HfSiW [Pnma] / DFT (r2SCAN) / net magnetization 0.0 μB per atom
Cd₅HgSTe₅ [Pmm2] / GW (G0W0@HSE06) / lowest photon energy hν with α ≥ 10 μm⁻¹ 2.554 eV / optical reflectivity at a wavelength of 589 nm 25.45 % / real part of the complex refractive index at 589 nm 2.990 / extinction coefficient k at 589 nm 0.353 / real part of the complex refractive index at 193 nm 1.826 / extinction coefficient k at 193 nm 1.803
Pm-3m KMnF3(111) on 4H SiC(10-10) / r2SCAN+rVV10 with HSE06 band edges / valence-band edge of KMnF₃ above that of SiC -0.482 eV / conduction-band edge of KMnF₃ above that of SiC 1.45 eV
Br₄CuKNa [P1̄] / r2SCAN+rVV10 / distance to the convex hull 57 meV per atom / atomisation energy per atom 2.94 eV/atom / crystallographic density Dx 3.71 g/cc
AsIn₄N₂P [Cm] / WC / electronic density of states near the Fermi level (within about 0.2 eV) 0.154 states/eV per atom
KO₂Sc [R3̄m], electrons as charge carriers / r2SCAN + spin-orbit coupling / S (900 K, doping 1e+18 cm⁻³) -717 μV K⁻¹ / S (900 K, doping 1e+19 cm⁻³) -519 μV K⁻¹ / S (900 K, doping 1e+20 cm⁻³) -323 μV K⁻¹ / S (900 K, doping 1e+21 cm⁻³) -143 μV K⁻¹
MoTe2 [P21/m] / r2SCAN+rVV10 / geometric thickness of one layer (without vdW radii) 4.10 Å / repeat distance per layer in the bulk 7.08 Å / closest interlayer contact distance 3.99 Å
IrN₂Sr₂ [I4/mmm] / r2SCAN+SOC / electronic density of states near the Fermi level (within about 0.4 eV) 0.546 states/eV per atom
CoGaPdTi [F4̄3m] / DFT (r2SCAN) / unscreened Drude plasma energy 3.10 eV / ħω of the lowest plasmon 14.81 eV / solar absorptance of an opaque sample 50 % / visible transmittance T_vis at a film thickness of 10 nm 21 % / interband ε2 averaged over 800–2500 nm 24
filled skutterudite CeFe₄P₁₂ [Im3̄] / DFT (r2SCAN) / B/G ratio 1.16 / vl 8.33 km/s / shear wave velocity 5.28 km/s / Debye-averaged speed of sound 5.80 km/s / Debye temp. 721 K / κL,min 1.8 W m⁻¹ K⁻¹
CaP₄Si₂Sr [I4̄] / HSEsol / V/N 22 Å³/atom
I4/mmm SrO₂(001) deposited on I4/mmm Sr₂TiO₄(001) / r2SCAN+rVV10 / interfacial work of separation 0.52 J/m^2 / minimum atom–atom distance between film and substrate 2.57 Å / interfacial dipole energy 0.33 eV
Cl₆In₂RbSc [R3̄] / r2SCAN+rVV10 / electron DOS effective mass 8.2 m₀ / conduction-band effective DOS at 300 K 5.9e+20 per cm³ / gap to the next-higher conduction band 0.00 eV / mh* 3.7 m₀ / valence band DOS mass 3.5 m₀ / effective valence band density of states (300 K) 1.7e+20 per cm³
Ruddlesden-Popper Ba₂O₄Zr [I4/mmm], Cs substitutional on Ba (CsBa), 1 out of 10 / BEEF-vdW (remark: doubtful: it includes the strain energy of another functional's geometry) / substitutional energy 4.5 eV
AlCCl₄CuO [P1̄], -1% [100] uniaxial strain / r2SCAN+D4 / strain-induced change in total energy 0.119 meV per atom / uniaxial tensile stress (negative in compression) -0.171 GPa
Cu₂Nb [Fd3̄m] / PET-OMat-S (machine-learned potential) / speed of sound (longitudinal, polycrystalline) 5.265 km/s / polycrystalline transverse sound velocity 2.703 km/s / elastic Debye temperature θD 374.8 K